First-principles data

Ca₂HfNbN₄ (No. 10) / DFT-r2SCAN / wavelength (dip in reflectance) 740 nm / reflectance (dip in reflectance) 6 %
Na₂NiVF₇ (No. 74) / r2SCAN+U / mean field temperature 37 K / Curie Weiss temperature -60 K